At the DFT (PBEsol) level, tetragonal NpCl4 (space group No. 141) shows a maximum site-projected spin moment of 2.927 μB.
At the DFT (r2SCAN) level, the neutral iron vacancy in hexagonal FeCa3N3 (space group No. 176) (supercell of 28 atoms) shows a maximum site-projected spin moment of 1.818 μB.